Sn2Si4GeC (Cmm2) was studied in PBEsol, where its cell volume equals 327.5 Å³ and its number of formula units Z equals 2. wurtzite GaP (P63mc) was studied in LDA, where its cell volume equals 79.57 Å³ and its number of formula units Z equals 2. Within HSE06, h-TiAl2 is found to have a cell volume (Z = 4) of 188.2 Å³ and a volume per atom of 15.68 Å³. Within PBEsol, In2S2Se (C2/c) is found to have a cell volume (20 atoms) of 461.6 Å³. cubic InP (F-43m) was studied in SevenNet-l3i5 (machine-learned potential), where its cell volume equals 211.1 Å³ and its number of atoms in the cell equals 8. CuRh3O6 (Cmmm) was studied in r2SCAN+U, where its cell volume (Z = 2) equals 217.6 Å³. FeCo2Ni (I-4m2) was studied in LDA, where its cell volume equals 81.55 Å³ and its number of atoms in the cell equals 8. Within PET-MAD-S 1.6 (machine-learned potential), Sn3HfO8 (P2/m) is found to have a cell volume of 146.4 Å³ and a number of formula units Z of 1. Mg2Au3Ag4 (C2/m) was studied in r2SCAN, where its cell volume (Z = 2) equals 312.2 Å³. FePt2 (P63/mmc) was studied in r2SCAN, where its cell volume (Z = 2) equals 87.74 Å³ and its volume per atom equals 14.62 Å³. K2ZrTe3O12 (R-3m) was studied in r2SCAN, where its cell volume (hexagonal axes, Z = 3) equals 817.6 Å³. Within r2SCAN, Hf3Nb5Ru4 (I4/mmm) is found to have a cell volume (Z = 2) of 415.4 Å³ and a volume per atom of 17.31 Å³. MgPdAl (Imma) was studied in r2SCAN, where its cell volume equals 197.9 Å³, its number of atoms in the cell equals 12 and its volume per atom equals 16.49 Å³. Zr10AlIn6Sn (P-31m) was studied in SevenNet-l3i5 (machine-learned potential), where its cell volume equals 401.9 Å³ and its number of atoms in the cell equals 18. Ba2CuCoN2 (P2/c) was studied in r2SCAN, where its cell volume equals 1490 Å³ and its number of formula units Z equals 12. YAuSi (P-62m) was studied in PBEsol, where its cell volume (Z = 3) equals 170.9 Å³.